Computed values

TaO(PO4) (P4/n), holes by r2SCAN+SOC → S at carrier concentration 1e+18 cm⁻³ and T = 600 K 813 uV/K, S at carrier concentration 1e+19 cm⁻³ and T = 600 K 614 uV/K, S at carrier concentration 1e+20 cm⁻³ and T = 600 K 416 uV/K, S at carrier concentration 1e+21 cm⁻³ and T = 600 K 222 uV/K